{"compound": "monoclinic Ti4RhAu7", "space_group": "C2/m", "method": "PBEsol+SOC", "remark": "another spin order may be lower", "total spin moment [μB per formula unit]": 3.74}
{"compound": "hexagonal Pb2YbF6", "space_group": "P-62m", "method": "r²SCAN", "remark": "the magnetic order is undecided", "total spin moment [μB per formula unit]": 0.40}
{"compound": "rhombohedral Mn3Cr5Fe3Si5", "space_group": "R3m", "method": "GGA-PBEsol", "remark": "doubtful", "total spin moment [μB per formula unit]": 0.22}
{"compound": "tetragonal CsNi4Ge3", "space_group": "P4/mmm", "method": "r2SCAN+rVV10", "total spin moment [μB per formula unit]": 0.00}
{"compound": "NiVTe2", "space_group": "Pmna", "method": "r²SCAN", "total spin moment [μB per formula unit]": 0.00}
{"compound": "TaNbFe", "space_group": "I4mm", "method": "r²SCAN", "total spin moment [μB per formula unit]": 0.82}
{"compound": "monoclinic CsBaTa2S6", "space_group": "P2_1/m", "method": "r²SCAN", "total spin moment [μB per formula unit]": 0.00}
{"compound": "cubic Ni3CoO4", "space_group": "Pm-3m", "method": "r²SCAN", "total spin moment [μB per formula unit]": 0.00}
{"compound": "tetragonal EuPd2P2", "space_group": "I4/mmm", "method": "r²SCAN", "total spin moment [μB per formula unit]": 0.00}
{"compound": "trigonal CsScW2O8", "space_group": "P-3m1", "method": "r2SCAN+rVV10", "total spin moment [μB per formula unit]": 0.00}
{"compound": "orthorhombic Y2MnNi2Ge5", "space_group": "Ibam", "method": "r²SCAN", "total spin moment [μB per formula unit]": 0.00}
{"compound": "stannite copper magnesium tin selenide", "method": "r2SCAN+rVV10", "total spin moment [μB per formula unit]": 0.00}
{"compound": "HfTi6In5", "space_group": "Immm", "method": "r²SCAN", "total spin moment [μB per formula unit]": 0.00}
{"compound": "hexagonal ScCo3B2", "space_group": "P6/mmm", "method": "r²SCAN", "total spin moment [μB per formula unit]": 0.00}
{"compound": "tetragonal UCuAs2", "space_group": "P4/nmm", "method": "GGA-PBEsol", "remark": "other calculations of this phase find no net moment", "total spin moment [μB per formula unit]": 2.10}
{"compound": "tetragonal Sr2FeTeO6", "space_group": "I4/m", "method": "PW91+U", "remark": "another spin order may be lower", "total spin moment [μB per formula unit]": 4.19}
{"compound": "hexagonal CaCu2Cd3", "space_group": "P6/mmm", "method": "r²SCAN", "total spin moment [μB per formula unit]": 0.00}
{"compound": "hexagonal strontium carbide (SrC2)", "space_group": "P-6m2", "method": "GGA-PBEsol", "total spin moment [μB per formula unit]": 0.00}
{"compound": "orthorhombic LiNi2O4", "space_group": "Imma", "method": "r2SCAN+U", "total spin moment [μB per formula unit]": 1.00}
{"compound": "hexagonal copper(II) selenide", "method": "r2SCAN+rVV10", "total spin moment [μB per formula unit]": 0.00}
{"compound": "RbErO2", "space_group": "R-3m", "method": "HISS", "remark": "other calculations of this phase find no net moment", "total spin moment [μB per formula unit]": 3.0}
{"compound": "orthorhombic CoAl(B3O7)(OH)", "space_group": "Pna2_1", "method": "r²SCAN", "total spin moment [μB per formula unit]": 0.00}
{"compound": "tetragonal FeCo2Ni", "space_group": "P4mm", "method": "GGA-PBE", "remark": "another spin order may be lower", "total spin moment [μB per formula unit]": 6.53}
{"compound": "Na2MnBr6", "space_group": "P21/c", "method": "r2SCAN+U+rVV10", "total spin moment [μB per formula unit]": 3.00}